First-principles data

## cubic CoV (space group Pm-3m)
DFT-PBEsol results
unit cell volume: 23.31 Å³
number of atoms in the cell: 2

## monoclinic BaCaSr2Au8 (space group C2/m)
PET-OMat-S (machine-learned potential) results
unit cell volume (24 atoms): 633.3 Å³

## hexagonal NbFeAs (space group P-62m)
DFT-PBE results
cell volume: 128.7 Å³
number of atoms in the cell: 9

## tetragonal YBi2O4I (space group P4/mmm)
hybrid DFT (HSE06) results
unit cell volume: 146.9 Å³
number of atoms in the cell: 8

## Hf3Co2Ga3 (space group P-62m)
PET-OMat-S (machine-learned potential) results
volume of the unit cell (Z = 1): 132.0 Å³

## cubic TaNiCuAl (space group F-43m)
SCAN results
unit cell volume (Z = 4): 211.1 Å³
volume per atom: 13.19 Å³

## B2 AlPt (space group Pm-3m)
EAM (force field) results
unit-cell volume (Z = 1): 30.84 Å³

## orthorhombic CdPt2In (space group Pmm2)
DFT-PBEsol results
cell volume V (Z = 1): 68.09 Å³
volume per atom: 17.02 Å³

## tetragonal ordered HgSe0.5S0.5 (space group P-4m2)
r2SCAN+rVV10 results
unit cell volume (4 atoms): 109.0 Å³
volume per atom: 27.26 Å³

## monoclinic HfZr2Ir6Pt3 (space group C2/m)
hybrid DFT (HSE06) results
cell volume V (24 atoms): 370.3 Å³
volume per atom: 15.43 Å³

## Mg2PbP2 (space group P-4m2)
vdW-DF-cx results
unit-cell volume: 108.8 Å³
number of atoms in the cell: 5

## orthorhombic NbW2B3 (space group Cmcm)
r2SCAN+D4 results
unit cell volume (Z = 4): 253.7 Å³

## rhombohedral ZrHgS2 (space group R-3m)
DFT (r2SCAN) results
unit cell volume (hexagonal axes, Z = 3): 312.2 Å³

## tetragonal Ba2RuPbO6 (space group P4/mmm)
DFT-PBE results
unit-cell volume (10 atoms): 153.5 Å³

## Ti3AsSe3 (space group P63/m)
PET-OMat-S (machine-learned potential) results
volume of the unit cell (Z = 2): 308.0 Å³
volume per atom: 22.00 Å³

## CuAu-ordered GaSb0.5As0.5
PET-MAD-S 1.6 (machine-learned potential) results
conventional cell volume: 103.1 Å³
number of atoms in the cell: 4

## Sr3LaScAs4 (space group P21/m)
DFT (r2SCAN) results
volume of the conventional unit cell (72 atoms): 2176 Å³

## cubic Fe3MoO6 (space group Ia-3)
r2SCAN+U results
cell volume: 905.6 Å³
number of atoms in the cell: 80
volume per atom: 11.32 Å³

## tetragonal ordered AlP0.5As0.5 (space group P-4m2)
PET-OMat-S (machine-learned potential) results
conventional cell volume: 88.62 Å³
number of atoms in the cell: 4

## rhombohedral NaAlTe2 (space group R-3m)
MS-B86bl results
unit cell volume (hexagonal axes, 12 atoms): 332.4 Å³
volume per atom: 27.70 Å³

## monoclinic Pb2CaMoO6 (space group C2/m)
HISS results
cell volume V: 280.2 Å³
number of formula units Z: 2
volume per atom: 14.01 Å³

## rutile PbO2
DFT-PBEsol results
unit-cell volume: 85.33 Å³
number of atoms in the cell: 6
volume per atom: 14.22 Å³

## monoclinic Bi6S2Se2Te5 (space group C2/m)
r2SCAN+D3(BJ) results
unit cell volume: 966.9 Å³
number of formula units Z: 2

## delafossite ScCuO2 (space group R-3m)
PBEsol+U results
conventional cell volume (hexagonal axes, Z = 3): 151.5 Å³

## B1 GaSb
AM05 results
unit cell volume (Z = 4): 184.4 Å³

## tetragonal LiSbO2 (space group P4/nmm)
mBEEF results
unit cell volume: 109.4 Å³
number of formula units Z: 2

## tetragonal Ni2InBi3 (space group P4_2/mcm)
r2SCAN+rVV10 results
conventional cell volume (Z = 2): 271.5 Å³
volume per atom: 22.62 Å³

## AlSiNSeF2 (space group Pm)
r2SCAN+rVV10 results
volume of the unit cell: 726.7 Å³
number of formula units Z: 8

## monoclinic Rb4Hg2O (space group C2/m)
MACE-MPA-0 (machine-learned potential) results
cell volume (Z = 2): 614.2 Å³

## rhombohedral Ba2AsF (space group R-3m)
HSE06+D3 results
unit cell volume (hexagonal axes): 340.1 Å³
number of formula units Z: 3

## zincospiroffite (Zn2Te3O8)
PBE0 results
cell volume: 786.2 Å³
number of atoms in the cell: 52
volume per atom: 15.12 Å³

## monoclinic YLuCd2P2O2 (space group P2/m)
DFT-PBEsol results
unit cell volume: 281.4 Å³
number of formula units Z: 2
volume per atom: 17.59 Å³